Within rev-vdW-DF2, Mg2AgZn (Fm-3m) is found to have a volume of the conventional unit cell of 291.8 Å³, a number of formula units Z of 4 and a volume per atom of 18.24 Å³.
SnSiGe2 (P3m1) was studied in PET-OMAD-S (machine-learned potential), where its volume of the conventional unit cell (4 atoms) equals 98.89 Å³ and its volume per atom equals 24.72 Å³.
Within r²SCAN, PtSSe (I212121) is found to have a volume of the conventional unit cell (12 atoms) of 253.6 Å³ and a volume per atom of 21.13 Å³.
Ni5Ge (P4/mmm) was studied in r²SCAN, where its volume of the conventional unit cell equals 130.7 Å³ and its number of formula units Z equals 2.
LaHfTaO6 (P312) was studied in GGA-PBE, where its volume of the conventional unit cell (9 atoms) equals 131.3 Å³.
AuAg2In (P-6m2) was studied in AM05, where its volume of the conventional unit cell equals 73.38 Å³ and its number of formula units Z equals 1.
BaAl4O7 (C2/c) was studied in HSE, where its volume of the conventional unit cell equals 663.6 Å³ and its number of atoms in the cell equals 48.
Within r²SCAN, Li2ScTiB6 (P2/m) is found to have a volume of the conventional unit cell of 396.8 Å³ and a number of formula units Z of 4.
Within r²SCAN+rVV10, C38H34N6 (P-1) is found to have a volume of the conventional unit cell of 715.3 Å³ and a number of formula units Z of 1.
Within HSE, RbSiF5 (I-4) is found to have a volume of the conventional unit cell (Z = 2) of 245.8 Å³ and a volume per atom of 17.56 Å³.
Within SCAN, SnSi3Ge4 (P3m1) is found to have a volume of the conventional unit cell of 183.6 Å³, a number of atoms in the cell of 8 and a volume per atom of 22.95 Å³.
KPbInF6 (Imma) was studied in r²SCAN, where its volume of the conventional unit cell (Z = 4) equals 646.6 Å³.